Calculated properties

NiPt(CN)6 (Fm-3m, cubic); r²SCAN shifted to the HSE06 gap; photon energy hν at the 10 per micron onset of direct absorption: 6.17 eV; α_dir(589 nm): 0.00 per μm; theoretical maximum power conversion efficiency of a 0.5 μm thick solar cell from direct absorption: 0.0 %